Formula	Symmetry	Functional	Volume of the unit cell [Å³]	Number of atoms in the cell
CsNa₂CuAg₂Sb₂	No. 12	r²SCAN+rVV10	458.2	16